Computed values

DFT (PBEsol) run on ordered Mg₀.₂Hg₀.₈Se [R3m, rhombohedral] finished: lowest zone-centre optic mode frequency (negative when imaginary) = 17.30 cm⁻¹
r2SCAN meta-GGA run on Co₃FeSb₁₂ [R3̄, rhombohedral] finished: unsigned on-site spin magnetic moment (Fe, w/ SOC) = 1.45 Bohr magnetons
r2SCAN meta-GGA run on CrO(SeO4) [P-1] finished: elastic shear modulus = 57.7 GPa, E = 139 GPa, Poisson's ratio = 0.20, mass density = 4.13 g/cm^3, modulus of hydrostatic compression = 60.9 GPa, universal elastic anisotropy index = 2.2
r²SCAN+rVV10 run on CsLiTeBr6 [P312] finished: electron effective mass = 3.10 m_e
r²SCAN+rVV10 run on amorphous SiC:H (32 at.% Si, 57 at.% C and 11 at.% H, ρ = 2.362 g/cm³) (remark: a learned potential made the glass; this method failed its lab check; its conductivities tend to be low) finished: κAF(100 K) = 0.413 W/(m K), κAF(150 K) = 0.643 W/(m K), κAF(200 K) = 0.806 W/(m K), κAF(250 K) = 0.919 W/(m K), κAF(400 K) = 1.10 W/(m K), κAF(500 K) = 1.15 W/(m K)
r2SCAN meta-GGA run on Ac2Hg2Sn3 [C2/m] finished: elastic shear modulus = 27 GPa, E = 70 GPa
r2SCAN meta-GGA run on Ce₄N₂Se₃ [C2/c, monoclinic] finished: principal EFG component Vzz at the N site = 0.56 ×10²¹ V/m², EFG asymmetry (N) = 0.89, N quadrupolar coupling magnitude = 0.275 MHz, maximum nitrogen nuclear quadrupole resonance (NQR) frequency = 0.268 MHz
r²SCAN+rVV10 shifted to the HSE06 gap run on CuI₂O₆ [P2₁/m, monoclinic] finished: index of refraction at 589 nm for light polarized 28° from the c-axis = 1.99, RI at 589 nm (vibration direction 26° from a) = 2.06, refractive index nb at 589 nm = 2.18; vs measured: CuI2O6 (α, P21): refractive index 1.88 (single crystal, at 589 nm, least principal value)